Simulation summary

According to SevenNet-l3i5+D3(BJ) (machine-learned potential), rhombohedral antimony selenide has a cell volume V (hexagonal axes) of 388.5 Å³ and a number of atoms in the cell of 15.

According to PET-MAD-S 1.6 (machine-learned potential), KGaTe2 (I-42d) has a conventional cell volume of 579.9 Å³, a number of atoms in the cell of 16 and a volume per atom of 36.24 Å³.

According to MEAM (force field), Ni3Al4 (C2/m) (remark: doubtful: it relaxed to a cell whose proportions differ from the given one's by over 8%) has a unit cell volume of 195.3 Å³ and a number of atoms in the cell of 14.

At the GGA-PBE level, Ni3PdIn2 (I4mm) shows a conventional cell volume of 190.6 Å³ and a number of formula units Z of 2.

According to r²SCAN, Na2CdO2 (P21/c) has a unit cell volume of 286.0 Å³ and a number of formula units Z of 4.

According to PW91, γ-TiAl (P4/mmm) has a conventional cell volume of 32.70 Å³ and a number of formula units Z of 1.

According to SevenNet-l3i5 (machine-learned potential), LaBiAl2O6 (I-42m) has a volume of the conventional unit cell of 221.2 Å³ and a number of atoms in the cell of 20.

At the HSE level, silver dithionate (P21/m) shows a unit cell volume (20 atoms) of 251.9 Å³ and a volume per atom of 12.60 Å³.

At the r²SCAN level, LiTaWO6 (P42nm) shows a volume of the conventional unit cell of 201.2 Å³ and a number of atoms in the cell of 18.

At the r2SCAN+rVV10 level, Au3PTe4 (Pmn21) shows a volume of the unit cell of 460.5 Å³, a number of formula units Z of 2 and a volume per atom of 28.78 Å³.

According to HSE, CsLiMnTe2 (I-4m2) (remark: not the ground state) has a unit-cell volume (10 atoms) of 334.9 Å³.

According to TM, chalcopyrite silver indium selenide has a volume of the unit cell of 441.4 Å³ and a number of atoms in the cell of 16.

At the GGA-PBEsol level, In2AlGaO6 (Cm) shows a cell volume of 232.7 Å³, a number of formula units Z of 2 and a volume per atom of 11.64 Å³.

At the r2SCAN+D4 level, Ag2VI3O11 (Pbca) shows a unit-cell volume of 1907 Å³ and a number of formula units Z of 8.

According to rev-vdW-DF2, lead bromide (P-3m1) has a unit-cell volume (Z = 1) of 106.5 Å³.

At the GGA-PBEsol level, CsAg2F3 (Immm) shows a volume of the conventional unit cell (Z = 2) of 223.3 Å³.

At the r²SCAN level, hcp hafnium (P63/mmc) shows a volume of the conventional unit cell (2 atoms) of 44.70 Å³.

At the r²SCAN level, GdInAl3 (I4mm) (remark: not the ground state) shows a unit cell volume (10 atoms) of 214.9 Å³ and a volume per atom of 21.49 Å³.

According to PBEsol+U, manganese aluminum (Pm-3m) has a unit cell volume (2 atoms) of 24.75 Å³.

At the GGA-PBEsol level, TiAl2 (Cmmm) shows a unit cell volume of 186.8 Å³ and a number of formula units Z of 4.

At the GGA-PBEsol level, Cr5Cu (Cmmm) shows a unit cell volume (Z = 2) of 134.7 Å³.

According to r2SCAN+rVV10, ErCu4Ag (F-43m) has a cell volume of 343.7 Å³, a number of formula units Z of 4 and a volume per atom of 14.32 Å³.

At the DFT-LDA level, HgNi (Pm-3m) shows a unit cell volume (Z = 1) of 28.90 Å³ and a volume per atom of 14.45 Å³.

According to revTPSS, CdSc2S4 (Fd-3m) has a volume of the unit cell (Z = 8) of 1254 Å³.

According to SOGGA11, Ti2AlC (R-3m) has a cell volume (hexagonal axes, 12 atoms) of 174.8 Å³ and a volume per atom of 14.56 Å³.

At the GGA-PBE level, Se (Pm-3m) shows a unit cell volume (1 atom) of 22.68 Å³.

At the r²SCAN level, Ta3As4 (I4/mmm) shows a volume of the conventional unit cell of 238.1 Å³, a number of atoms in the cell of 14 and a volume per atom of 17.01 Å³.

At the r²SCAN level, MnNiCu2Al4 (R-3m) shows a unit-cell volume (hexagonal axes, Z = 3) of 356.9 Å³.

At the r²SCAN level, HgSc(CO3)2 (P-1) shows a unit cell volume of 245.8 Å³ and a number of atoms in the cell of 20.

According to r2SCAN+rVV10, Zn2SnO3(CO3) (P-1) has a cell volume of 838.4 Å³, a number of formula units Z of 8 and a volume per atom of 10.48 Å³.

According to r²SCAN, hexagonal zinc metatitanate has a conventional cell volume (hexagonal axes, 30 atoms) of 309.0 Å³ and a volume per atom of 10.30 Å³.

According to PET-MAD-S 1.6 (machine-learned potential), wurtzite indium antimonide has a unit cell volume (Z = 2) of 139.8 Å³.